A neutral Ba vacancy in BaHfSi3O9 (P-6c2) (Ba-rich) was studied in r2SCAN, where its unrelaxed formation energy equals 12.31 eV.